Ca3LaZn4 (P4/mmm, no. 123); r2SCAN; reflectivity for light of wavelength 450 nm 57 %; reflectivity for light of wavelength 550 nm 59 %; reflectivity for light of wavelength 633 nm 57 %; reflectivity for light of wavelength 650 nm 59 %
LaY4Se5 (C2/m, no. 12); r2SCAN; reflectivity for light of wavelength 450 nm 17 %; reflectivity for light of wavelength 550 nm 49 %; reflectivity for light of wavelength 633 nm 66 %; reflectivity for light of wavelength 650 nm 69 %
Sc2In (P-62m); r2SCAN; reflectivity for light of wavelength 450 nm 45 %; reflectivity for light of wavelength 550 nm 49 %; reflectivity for light of wavelength 633 nm 54 %; reflectivity for light of wavelength 650 nm 55 %
CaPd3S4 (Pm-3n, no. 223); r2SCAN; reflectivity for light of wavelength 450 nm 41 %; reflectivity for light of wavelength 550 nm 40 %; reflectivity for light of wavelength 633 nm 46 %; reflectivity for light of wavelength 650 nm 45 %
Ag3Zn2Ga (Cmcm, no. 63); r2SCAN; reflectivity for light of wavelength 450 nm 79 %; reflectivity for light of wavelength 550 nm 78 %; reflectivity for light of wavelength 633 nm 79 %; reflectivity for light of wavelength 650 nm 79 %
Nb5Pt4Cu (P4/mmm, no. 123); r2SCAN; reflectivity for light of wavelength 450 nm 55 %; reflectivity for light of wavelength 550 nm 61 %; reflectivity for light of wavelength 633 nm 63 %; reflectivity for light of wavelength 650 nm 64 %
Mg3In4Sn4 (C2/m); r2SCAN; reflectivity for light of wavelength 450 nm 82 %; reflectivity for light of wavelength 550 nm 80 %; reflectivity for light of wavelength 633 nm 79 %; reflectivity for light of wavelength 650 nm 80 %
NiRh3Al4 (P4/mmm, no. 123); r2SCAN; reflectivity for light of wavelength 450 nm 42 %; reflectivity for light of wavelength 550 nm 45 %; reflectivity for light of wavelength 633 nm 49 %; reflectivity for light of wavelength 650 nm 50 %
Sr2MgCu2Zn (Ibam, no. 72); r2SCAN; reflectivity for light of wavelength 450 nm 60 %; reflectivity for light of wavelength 550 nm 75 %; reflectivity for light of wavelength 633 nm 72 %; reflectivity for light of wavelength 650 nm 71 %
La2MgP2 (P4/mbm, no. 127); r2SCAN; reflectivity for light of wavelength 450 nm 36 %; reflectivity for light of wavelength 550 nm 41 %; reflectivity for light of wavelength 633 nm 48 %; reflectivity for light of wavelength 650 nm 48 %
La8IrSe4S3 (R-3m, no. 166); r2SCAN+rVV10; reflectivity for light of wavelength 450 nm 24 %; reflectivity for light of wavelength 550 nm 16 %; reflectivity for light of wavelength 633 nm 27 %; reflectivity for light of wavelength 650 nm 29 %
Pt8Cu2Al (C2/m, no. 12); r2SCAN; reflectivity for light of wavelength 450 nm 64 %; reflectivity for light of wavelength 550 nm 69 %; reflectivity for light of wavelength 633 nm 70 %; reflectivity for light of wavelength 650 nm 70 %
VNi4Ru (Cmcm, no. 63); r2SCAN; reflectivity for light of wavelength 450 nm 68 %; reflectivity for light of wavelength 550 nm 71 %; reflectivity for light of wavelength 633 nm 70 %; reflectivity for light of wavelength 650 nm 70 %
Ca4Ag3Sn (Pmm2, no. 25); r2SCAN; reflectivity for light of wavelength 450 nm 58 %; reflectivity for light of wavelength 550 nm 60 %; reflectivity for light of wavelength 633 nm 62 %; reflectivity for light of wavelength 650 nm 62 %
CaLaRhCu (Amm2); r2SCAN; reflectivity for light of wavelength 450 nm 45 %; reflectivity for light of wavelength 550 nm 53 %; reflectivity for light of wavelength 633 nm 58 %; reflectivity for light of wavelength 650 nm 57 %
Hf5Rh6Au (Immm, no. 71); r2SCAN; reflectivity for light of wavelength 450 nm 42 %; reflectivity for light of wavelength 550 nm 41 %; reflectivity for light of wavelength 633 nm 46 %; reflectivity for light of wavelength 650 nm 47 %